Computed values

crystal  symmetry  case  experiment  method  remark  result
GaIn3S2Se2  No. 160  (0001) in-plane biaxial strain of +1%  -  rev-vdW-DF2  -  V/N 27 Å^3/atom
AgCsF6Ir  No. 5  -  -  DFT-r2SCAN  -  fully spin-polarised energy range at the top of the valence band 0.22 eV; fully spin-polarised energy range at the bottom of the conduction band 2.58 eV
amorphous silicon boron oxynitride (Si0.69B0.31O1.459N0.257)  -  -  -  r2SCAN+rVV10  a learned potential made the glass; the cells have voids  vL 5.44 km s⁻¹; transverse sound velocity 3.26 km s⁻¹
Zr5In2C3H2  P3m1  -  -  DFT-PBEsol  -  formation energy from the elements -0.8 eV atom⁻¹
tetragonal BiBrO  -  -  formation enthalpy = -297 kJ/mol  optB88-vdW  doubtful: it includes the strain energy of another functional's geometry  formation energy from the elements -1.4 eV atom⁻¹
Hg2MgTe4Zn  No. 156  -  -  GW (G0W0 from r2SCAN)  -  calculated minimum vertical band gap 0.845 eV
S3Tm2  No. 206  -  -  revPBE  -  formation energy from the elements -2.0 eV atom⁻¹
B6P  R-3m  S on P's site, in the growth that favours it most  -  r2SCAN with HSE06 band edges  -  formation energy (EF = Eg/2) 1.11 eV
AsAuBa  No. 187  -  -  DFT-PBEsol  -  lowest optical phonon frequency at Γ (imaginary shown as negative) 66.02 cm⁻¹
LiY(SeO4)2  I-4  -  -  DFT-r2SCAN  -  formation energy from the elements -1.6 eV atom⁻¹
CaMg5Se6  No. 12  p-type carriers  -  r2SCAN+SOC  -  600 K Seebeck coefficient when doped to 1e+18 carriers per cubic centimeter 639 μV K⁻¹; 600 K Seebeck coefficient when doped to 1e+19 carriers per cubic centimeter 441 μV K⁻¹; 600 K Seebeck coefficient when doped to 1e+20 carriers per cubic centimeter 249 μV K⁻¹; 600 K Seebeck coefficient when doped to 1e+21 carriers per cubic centimeter 99 μV K⁻¹
Sc2Zn2Ga  C2/m  -  -  DFT-r2SCAN  -  spontaneous magnetization 0.023 T; spin polarization at the Fermi level 7 %
Ag4Ba4Si2Te9  No. 55  -  -  r2SCAN+rVV10  -  c-axis hole effective mass 0.31 m_e; effective hole mass parallel to b 0.33 m_e; effective mass of holes in the a direction 0.40 m_e
B2NP  No. 115  -  -  vdW-DF2  -  calculated minimum vertical band gap 1.922 eV
Al3Au2  No. 164  -  -  r2SCAN-L  -  D(E) averaged from about 0.2 eV below to about 0.2 eV above EF 0.284 states/eV per atom
Al3AsGa4N5P  No. 8  -  -  DFT (LDA)  doubtful: it includes the strain energy of another functional's geometry  energy relative to the composition-weighted average of Ga4Al3N5P2 and Ga4Al3N5As2 in their Cm forms 1.726 meV atom⁻¹
Nb4B2SnS  P-6m2  -  -  SOGGA  -  D(E) averaged from about 0.2 eV below to about 0.2 eV above EF 0.399 states/eV per atom
(10-12)-oriented CaGa2 surface  No. 194  top layer Ga, then Ga and 2 Ca  -  DFT-r2SCAN  -  specific surface energy 0.9 J/m2
AuHfNi2Zr  No. 65  +2% (001) biaxial strain, out-of-plane dimension fixed  -  PET-OMat-S (machine-learned potential)  -  E_strain 12.75 meV atom⁻¹; mean in-plane normal stress in the tension-positive convention 5.835 GPa
Ag0.254Al0.746  Fm-3m  random alloy  -  DFT-r2SCAN  -  V/N 16 Å^3/atom
(110)-oriented NpTe surface  No. 225  10.8 Å thick  -  DFT-PBEsol  -  work function 3.1 eV
Co5Sb5V4  No. 82  -  -  WC  -  calculated band gap Eg 0.6 eV
BiNiO6Sb  No. 102  calculated at 300 K  -  r2SCAN+U  -  a-axis lattice thermal conductivity of a single 100 nm grain 8.7 W/(m·K); lattice thermal conductivity along the b axis within a single 100 nm grain 8.7 W/(m·K); κL along c in a single 100 nm grain 7.9 W/(m·K)
AgCuMgRh  No. 216  -  -  DFT-r2SCAN  -  absorption cross section per particle volume (C_abs/V) for a small sphere immersed in water, 400 to 700 nm 20 μm²/μm³; absorption cross section per particle volume (C_abs/V) for a small sphere immersed in water, 700 to 1350 nm 5.4 μm²/μm³
Ag2CuTaTe4  No. 111  neutral vacant Te site  -  DFT-r2SCAN  -  ΔM_tot per vacancy 0.00 Bohr magnetons
Ac2HgIr  No. 166  -  -  DFT-r2SCAN  -  wavelength at the reflectance minimum 420 nm; reflectance at the dip 43 %
F5GaIn2  No. 15  substitutional O on the F site, 4e site (0, 0.84, 0.25)  -  r2SCAN+rVV10 with HSE06 band edges  -  zero-phonon transition energy for electron capture by the q = 0 defect 2.08 eV; relaxation energy E_rel (electron capture, initial charge 0) 1.41 eV; avg. phonon energy (e⁻ capture at q = 0) 31 meV; lower limit on the Huang–Rhys factor for electron capture by a center of charge 0 45.5; classical nonradiative multiphonon (NMP) barrier for electron capture in charge state 0 0.08 eV
MnPd  No. 221  -  MnPd (P4/mmm): ordered moment = 4.4 μB (for Mn, neutron diffraction)  DFT-HSE06  -  spin moment per Mn atom 4.40 Bohr magnetons
AgLa3SiTe7  No. 173  -  -  r2SCAN+rVV10  -  calculated minimum direct energy gap 1.34 eV; calculated band gap with SOC 1.04 eV
Ag2F6Sr  No. 11  -  -  DFT-r2SCAN  -  mh at 11° to the (100) plane normal 5.2 m_e; effective hole mass parallel to b 20 m_e; hole effective mass mh* at 11° from [001] 26 m_e
ClLi6O5P  No. 216  CB electrons  -  HSE06+SOC  -  largest ratio of power factor to scattering time at 300 K 3.1 ×10¹⁰ W/(m K² s); largest ratio of power factor to scattering time at 600 K 8.7 ×10¹⁰ W/(m K² s); largest ratio of power factor to scattering time at 900 K 16 ×10¹⁰ W/(m K² s)
ordered Cd0.5Zn0.5Se  No. 8  Se-on-Zn antisite defect, on the 2a site, fractional coordinates 0.75, 0, 0.24  -  DFT-HSE06  further charges may be stable  E(2+/+) - E_VBM 0.10 eV; E_CBM - E(2+/+) 1.74 eV; E(+/0) - E_VBM 0.50 eV; E_CBM - E(+/0) 1.35 eV; E(0/2-) - E_VBM 1.65 eV; E_CBM - E(0/2-) 0.20 eV